| Compound | Symmetry | Functional | Sommerfeld coefficient [mJ/(mol K²)] |
|---|---|---|---|
| ordered Hf$_{1.75}$Ti$_{0.25}$TaFe | C2/m | PBEsol+DMFT | 18.272 |